First-principles data

Calculations on Ba2NiPdO5 (space group Cmc2_1) with r2SCAN+U yield a charge-current spin polarization Pj of -11 %.